Computed values

| compound | symmetry | theory | result |
|---|---|---|---|
| Fe₃Mn | Fm-3m, cubic | DFT (r2SCAN) | plasma frequency 5.64 eV; rms band velocity at the Fermi level 4.12 ×10⁵ m/s; electrical resistivity times electron MFP 8.26 ×10⁻¹⁶ Ω m²; degree of transport spin polarisation 43 % |
| SnAuPd₃ | Cmcm, orthorhombic | DFT (r2SCAN) | plasma frequency 4.98 eV; rms band velocity at the Fermi level 6.69 ×10⁵ m/s; electrical resistivity times electron MFP 14.3 ×10⁻¹⁶ Ω m²; ω_p,min 4.32 eV; largest principal plasma frequency 5.93 eV; product of resistivity and electron mean free path along the most favourable axis 10.8 ×10⁻¹⁶ Ω m² |
| Ir₆Ni₅Cr | C2/m, monoclinic | DFT (r2SCAN) | plasma frequency 4.60 eV; rms band velocity at the Fermi level 3.22 ×10⁵ m/s; electrical resistivity times electron MFP 8.23 ×10⁻¹⁶ Ω m²; ω_p,min 4.13 eV; largest principal plasma frequency 5.27 eV; product of resistivity and electron mean free path along the most favourable axis 6.55 ×10⁻¹⁶ Ω m² |
| InSc₂S | R-3m, rhombohedral | DFT (r2SCAN) | plasma frequency 3.69 eV; rms band velocity at the Fermi level 4.72 ×10⁵ m/s; electrical resistivity times electron MFP 17.7 ×10⁻¹⁶ Ω m²; ω_p,min 3.02 eV; largest principal plasma frequency 3.99 eV; product of resistivity and electron mean free path along the most favourable axis 15.8 ×10⁻¹⁶ Ω m² |
| PdNbB | Cmcm, orthorhombic | DFT (r2SCAN) | plasma frequency 4.39 eV; rms band velocity at the Fermi level 4.43 ×10⁵ m/s; electrical resistivity times electron MFP 12.5 ×10⁻¹⁶ Ω m²; ω_p,min 2.86 eV; largest principal plasma frequency 5.08 eV; product of resistivity and electron mean free path along the most favourable axis 9.74 ×10⁻¹⁶ Ω m² |
| Y₆C₂Se₃S | C2/m, monoclinic | DFT (r2SCAN) | plasma frequency 3.20 eV; rms band velocity at the Fermi level 4.99 ×10⁵ m/s; electrical resistivity times electron MFP 25.7 ×10⁻¹⁶ Ω m²; ω_p,min 2.77 eV; largest principal plasma frequency 3.54 eV; product of resistivity and electron mean free path along the most favourable axis 21.3 ×10⁻¹⁶ Ω m² |
| Pd₆CrTi | P4/mmm, tetragonal | DFT (r2SCAN) | plasma frequency 2.93 eV; rms band velocity at the Fermi level 2.30 ×10⁵ m/s; electrical resistivity times electron MFP 15.3 ×10⁻¹⁶ Ω m²; ω_p,min 2.63 eV; largest principal plasma frequency 3.06 eV; product of resistivity and electron mean free path along the most favourable axis 13.9 ×10⁻¹⁶ Ω m² |
| HfFeRh4Zn2 | P4/mmm | DFT (r2SCAN) | plasma frequency 3.40 eV; rms band velocity at the Fermi level 6.24 ×10⁵ m/s; electrical resistivity times electron MFP 27.2 ×10⁻¹⁶ Ω m²; ω_p,min 2.87 eV; largest principal plasma frequency 3.64 eV; product of resistivity and electron mean free path along the most favourable axis 24.1 ×10⁻¹⁶ Ω m² |
| RhMn₄S₈ | C2/m, monoclinic | DFT (r2SCAN) | plasma frequency 0.49 eV; rms band velocity at the Fermi level 1.42 ×10⁵ m/s; electrical resistivity times electron MFP 305 ×10⁻¹⁶ Ω m²; ω_p,min 0.41 eV; largest principal plasma frequency 0.57 eV; product of resistivity and electron mean free path along the most favourable axis 234 ×10⁻¹⁶ Ω m² |
| GaPt₆Ba₂P | R-3m, rhombohedral | DFT (r2SCAN) | plasma frequency 1.97 eV; rms band velocity at the Fermi level 2.66 ×10⁵ m/s; electrical resistivity times electron MFP 42.1 ×10⁻¹⁶ Ω m²; ω_p,min 1.03 eV; largest principal plasma frequency 2.30 eV; product of resistivity and electron mean free path along the most favourable axis 31.3 ×10⁻¹⁶ Ω m² |
| Pt₂HfSr | P4/mmm, tetragonal | DFT (r2SCAN) | plasma frequency 4.88 eV; rms band velocity at the Fermi level 6.35 ×10⁵ m/s; electrical resistivity times electron MFP 14.1 ×10⁻¹⁶ Ω m²; ω_p,min 3.95 eV; largest principal plasma frequency 5.29 eV; product of resistivity and electron mean free path along the most favourable axis 13.2 ×10⁻¹⁶ Ω m² |
| In₆PtGe₂ | P-62m, hexagonal | DFT (r2SCAN) | plasma frequency 5.52 eV; rms band velocity at the Fermi level 8.21 ×10⁵ m/s; electrical resistivity times electron MFP 14.2 ×10⁻¹⁶ Ω m²; ω_p,min 5.23 eV; largest principal plasma frequency 6.05 eV; product of resistivity and electron mean free path along the most favourable axis 12.9 ×10⁻¹⁶ Ω m² |
| Cr₆UP₄ | P-6m2, hexagonal | DFT (r2SCAN) | plasma frequency 1.39 eV; rms band velocity at the Fermi level 1.64 ×10⁵ m/s; electrical resistivity times electron MFP 45.9 ×10⁻¹⁶ Ω m²; ω_p,min 0.98 eV; largest principal plasma frequency 1.98 eV; product of resistivity and electron mean free path along the most favourable axis 26.5 ×10⁻¹⁶ Ω m² |
| In₃Pd₂NiY₃ | P-62m, hexagonal | DFT (r2SCAN) | plasma frequency 3.71 eV; rms band velocity at the Fermi level 3.56 ×10⁵ m/s; electrical resistivity times electron MFP 15.1 ×10⁻¹⁶ Ω m²; ω_p,min 2.98 eV; largest principal plasma frequency 4.86 eV; product of resistivity and electron mean free path along the most favourable axis 9.97 ×10⁻¹⁶ Ω m² |
| Ti2VSb | P42/mmc | DFT (r2SCAN) | plasma frequency 2.40 eV; rms band velocity at the Fermi level 1.87 ×10⁵ m/s; electrical resistivity times electron MFP 17.3 ×10⁻¹⁶ Ω m²; ω_p,min 2.31 eV; largest principal plasma frequency 2.45 eV; product of resistivity and electron mean free path along the most favourable axis 17.0 ×10⁻¹⁶ Ω m² |
| Au7Sb3 | Immm | DFT (r2SCAN) | plasma frequency 6.15 eV; rms band velocity at the Fermi level 8.73 ×10⁵ m/s; electrical resistivity times electron MFP 12.5 ×10⁻¹⁶ Ω m²; ω_p,min 5.27 eV; largest principal plasma frequency 6.87 eV; product of resistivity and electron mean free path along the most favourable axis 10.9 ×10⁻¹⁶ Ω m² |
| CuNiCa | Imma, orthorhombic | DFT (r2SCAN) | plasma frequency 3.61 eV; rms band velocity at the Fermi level 4.93 ×10⁵ m/s; electrical resistivity times electron MFP 19.2 ×10⁻¹⁶ Ω m²; ω_p,min 3.34 eV; largest principal plasma frequency 3.80 eV; product of resistivity and electron mean free path along the most favourable axis 17.9 ×10⁻¹⁶ Ω m² |
| Pd6Pt2Cu | C2/m | DFT (r2SCAN) | plasma frequency 5.40 eV; rms band velocity at the Fermi level 3.65 ×10⁵ m/s; electrical resistivity times electron MFP 7.39 ×10⁻¹⁶ Ω m²; ω_p,min 4.78 eV; largest principal plasma frequency 5.98 eV; product of resistivity and electron mean free path along the most favourable axis 6.53 ×10⁻¹⁶ Ω m² |
| ZnAuRhTi | P4mm, tetragonal | DFT (r2SCAN) | plasma frequency 4.36 eV; rms band velocity at the Fermi level 4.34 ×10⁵ m/s; electrical resistivity times electron MFP 12.4 ×10⁻¹⁶ Ω m²; ω_p,min 4.27 eV; largest principal plasma frequency 4.55 eV; product of resistivity and electron mean free path along the most favourable axis 11.7 ×10⁻¹⁶ Ω m² |
| InAgY₂ | P4/mmm, tetragonal | DFT (r2SCAN) | plasma frequency 3.74 eV; rms band velocity at the Fermi level 4.55 ×10⁵ m/s; electrical resistivity times electron MFP 17.3 ×10⁻¹⁶ Ω m²; ω_p,min 3.65 eV; largest principal plasma frequency 3.78 eV; product of resistivity and electron mean free path along the most favourable axis 17.1 ×10⁻¹⁶ Ω m² |
| Au2PdSn | I-4m2 | DFT (r2SCAN) | plasma frequency 6.41 eV; rms band velocity at the Fermi level 8.44 ×10⁵ m/s; electrical resistivity times electron MFP 10.6 ×10⁻¹⁶ Ω m²; ω_p,min 6.32 eV; largest principal plasma frequency 6.45 eV; product of resistivity and electron mean free path along the most favourable axis 9.98 ×10⁻¹⁶ Ω m² |
| Nd10Au3As8O10 | I4/m | DFT (r2SCAN) | plasma frequency 2.75 eV; rms band velocity at the Fermi level 10.8 ×10⁵ m/s; electrical resistivity times electron MFP 70.0 ×10⁻¹⁶ Ω m²; ω_p,min 0.13 eV; largest principal plasma frequency 3.37 eV; product of resistivity and electron mean free path along the most favourable axis 46.7 ×10⁻¹⁶ Ω m² |
| PtPd₁₂Sb₃ | P4/mmm, tetragonal | DFT (r2SCAN) | plasma frequency 2.38 eV; rms band velocity at the Fermi level 3.56 ×10⁵ m/s; electrical resistivity times electron MFP 32.5 ×10⁻¹⁶ Ω m²; ω_p,min 2.04 eV; largest principal plasma frequency 2.54 eV; product of resistivity and electron mean free path along the most favourable axis 28.5 ×10⁻¹⁶ Ω m² |
| Mg4AgAu3 | R-3m | DFT (r2SCAN) | plasma frequency 7.83 eV; rms band velocity at the Fermi level 12.4 ×10⁵ m/s; electrical resistivity times electron MFP 10.3 ×10⁻¹⁶ Ω m²; ω_p,min 7.47 eV; largest principal plasma frequency 8.01 eV; product of resistivity and electron mean free path along the most favourable axis 9.91 ×10⁻¹⁶ Ω m² |
| In₂EuP₂ | P6₃/mmc, hexagonal | r²SCAN+rVV10 | plasma frequency 0.46 eV; rms band velocity at the Fermi level 2.64 ×10⁵ m/s; electrical resistivity times electron MFP 666 ×10⁻¹⁶ Ω m²; ω_p,min 0.45 eV; largest principal plasma frequency 0.47 eV; product of resistivity and electron mean free path along the most favourable axis 603 ×10⁻¹⁶ Ω m² |
| SnIn₂Rh₃ | P-3m1, trigonal | DFT (r2SCAN) | plasma frequency 5.28 eV; rms band velocity at the Fermi level 5.18 ×10⁵ m/s; electrical resistivity times electron MFP 11.1 ×10⁻¹⁶ Ω m²; ω_p,min 5.27 eV; largest principal plasma frequency 5.28 eV; product of resistivity and electron mean free path along the most favourable axis 11.0 ×10⁻¹⁶ Ω m² |
| RhPdPtSn | F-43m | DFT (r2SCAN) | plasma frequency 4.88 eV; rms band velocity at the Fermi level 6.71 ×10⁵ m/s; electrical resistivity times electron MFP 14.9 ×10⁻¹⁶ Ω m² |
| Al₂Ti₃ | R-3m, rhombohedral | DFT (r2SCAN) | plasma frequency 2.88 eV; rms band velocity at the Fermi level 3.22 ×10⁵ m/s; electrical resistivity times electron MFP 20.5 ×10⁻¹⁶ Ω m²; ω_p,min 2.79 eV; largest principal plasma frequency 3.05 eV; product of resistivity and electron mean free path along the most favourable axis 18.3 ×10⁻¹⁶ Ω m² |
| RhSmSi₃ | I4mm, tetragonal | DFT (r2SCAN) | plasma frequency 4.30 eV; rms band velocity at the Fermi level 6.21 ×10⁵ m/s; electrical resistivity times electron MFP 17.8 ×10⁻¹⁶ Ω m²; ω_p,min 3.88 eV; largest principal plasma frequency 4.49 eV; product of resistivity and electron mean free path along the most favourable axis 16.9 ×10⁻¹⁶ Ω m² |
| Ga₂ZnPt₂NiZr₃ | Amm2, orthorhombic | DFT (r2SCAN) | plasma frequency 3.30 eV; rms band velocity at the Fermi level 4.35 ×10⁵ m/s; electrical resistivity times electron MFP 22.7 ×10⁻¹⁶ Ω m²; ω_p,min 1.25 eV; largest principal plasma frequency 5.36 eV; product of resistivity and electron mean free path along the most favourable axis 9.54 ×10⁻¹⁶ Ω m² |
| Bi₂AuSe | R-3m, rhombohedral | r²SCAN+rVV10 | plasma frequency 7.96 eV; rms band velocity at the Fermi level 11.8 ×10⁵ m/s; electrical resistivity times electron MFP 9.60 ×10⁻¹⁶ Ω m²; ω_p,min 7.61 eV; largest principal plasma frequency 8.13 eV; product of resistivity and electron mean free path along the most favourable axis 9.36 ×10⁻¹⁶ Ω m² |
| Sr5SnSi2 | I4/mcm | DFT (r2SCAN) | plasma frequency 0.67 eV; rms band velocity at the Fermi level 2.03 ×10⁵ m/s; electrical resistivity times electron MFP 240 ×10⁻¹⁶ Ω m²; ω_p,min 0.34 eV; largest principal plasma frequency 0.79 eV; product of resistivity and electron mean free path along the most favourable axis 173 ×10⁻¹⁶ Ω m² |